{"compound": "cubic Ba4CrNb3O12", "space_group": "Im-3m", "method": "r²SCAN+U", "unscreened plasma energy of the conduction electrons [eV]": 2.31, "energy of the lowest-lying plasmon [eV]": 1.44, "width Δ(ħω) of the transparency band above the plasmon [eV]": 0.00, "α_s (opaque sample) [%]": 77, "T_vis of a 10 nm film [%]": 95, "absorptive part ε_2 of the interband dielectric function averaged from 800 to 2500 nm": 5.4}
{"compound": "BaMgZn2", "space_group": "Pnma", "method": "r2SCAN", "mean Bader basin volume V_Bader of Ba [Å³]": 30.9, "mean Bader basin volume V_Bader of Mg [Å³]": 12.3, "mean Bader basin volume V_Bader of Zn [Å³]": 32.1}
{"compound": "orthorhombic NiO4Te", "space_group": "Imma", "method": "HSE06", "largest unsigned sphere-projected magnetic moment among nickel sites [μB]": 1.71}
{"compound": "trigonal MgP2Zn2", "space_group": "P-3m1", "method": "r²SCAN with spin–orbit coupling", "spin-splitting energy ΔE (VB) [meV]": 0.00, "valence-band spin-splitting constant [eV Å]": 0.00, "conduction band spin-splitting energy [meV]": 0.00, "spin-splitting coefficient α_CB [eV Å]": 0.00}
{"compound": "1T-platinum disulfide", "system": "(10-10)-plane biaxial strain: +1.5%", "method": "GFN1-xTB (tight binding)", "strain-induced change in total energy [meV/atom]": -197.4, "average in-plane stress (tensile positive) [GPa]": 2.999}
{"compound": "tetragonal GaSnZn2", "space_group": "I-42d", "system": "recoil-free γ-ray resonance absorption by tin-119", "method": "r2SCAN", "Sn isomer shift relative to CaSnO3 or SnO2 [mm/s]": 2.17, "quadrupole splitting (QS) at the Sn site [mm/s]": 1.57, "principal EFG component V_zz at the Sn site [×10²¹ V/m²]": -18.9, "electric field gradient asymmetry η at the tin nucleus": 0.00}
{"compound": "rhombohedral InS6ScY2", "space_group": "R3", "system": "at a temperature of 300 K", "method": "r2SCAN", "third-order anharmonic force in classically sampled thermal configurations as a percent of the harmonic force": 19, "Γ_4ph as a percentage of Γ_total for heat-carrying phonons": 6, "tunnelling contribution as a percentage of thermal conductivity": 9}
{"compound": "BaSbSe2F", "space_group": "P-1", "method": "HSE06 with spin–orbit coupling", "intrinsic electrical conductivity in the most conductive direction divided by the relaxation time at 900 K [×10¹⁸ per Ω m s]": 0.00052, "undoped electrical conductivity over relaxation time along the second principal axis at 900 K [×10¹⁸ per Ω m s]": 0.00021}
{"compound": "rhombohedral As2AuCs5", "space_group": "R-3m", "method": "B1WC", "calculated smallest direct gap [eV]": 1.917}
{"compound": "PbCu3V2O8Cl2", "space_group": "Ibam", "method": "r²SCAN+U", "principal EFG component V_zz at the Pb site [×10²¹ V/m²]": 7.06, "electric field gradient asymmetry η at the lead nucleus": 0.28, "principal EFG component V_zz at the V site [×10²¹ V/m²]": 1.97, "electric field gradient asymmetry η at the vanadium nucleus": 0.40, "magnitude of e²qQ/h at the V site [MHz]": 2.48, "frequency of the uppermost V NQR line [MHz]": 0.523}
{"compound": "monoclinic C7H8KNO3", "space_group": "P2_1/c", "method": "r²SCAN+rVV10", "number of electrons in occupied 2p states per N atom": 4.1, "VBM-referenced center of mass of the occupied N 2p partial DOS [eV]": -5.38, "number of electrons in occupied 1s states per H atom": 0.6, "VBM-referenced center of mass of the occupied H 1s partial DOS [eV]": -6.41}
{"compound": "tetragonal As4GeHgMgSi", "space_group": "I-4", "method": "PET-OMat-S (machine-learned potential)", "Debye temperature Θ_D from the average sound velocity [K]": 259.2}
{"compound": "trigonal Cu2O2PbS2Sr", "space_group": "P3m1", "method": "r²SCAN+rVV10", "min. optical phonon freq. at Γ (imag. as negative) [cm-1]": 42.74}
{"compound": "Ba3Al2P4", "space_group": "Pnma", "method": "r²SCAN+rVV10", "heat capacity per unit mass at constant volume and 298 K [J g⁻¹ K⁻¹]": 0.347}
{"compound": "orthorhombic SrZn2", "space_group": "Cmmm", "method": "PBEsol", "remark": "doubtful: the cell's symmetry or starting geometry may have kept it from a lower structure", "λ_e-ph": 0.520, "electron mean free path λ (300 K) [nm]": 6.218}
{"compound": "monoclinic BaO8S2Te", "space_group": "C2/m", "method": "r²SCAN with spin–orbit coupling", "spin-splitting energy ΔE (VB) [meV]": 0.00, "valence-band spin-splitting constant [eV Å]": 0.00, "conduction band spin-splitting energy [meV]": 0.00, "spin-splitting coefficient α_CB [eV Å]": 0.00}